DFT results

Calculations on Pt$_3$Hg$_3$Sn$_2$ (Pm) with PBEsol yield a volume of the unit cell of 159.8 Å³ and a number of atoms in the cell of 8.
With r2SCAN+D4, we obtain for Bi$_2$Se (P-3m1) a volume of the unit cell of 373.9 Å³ and a number of atoms in the cell of 12.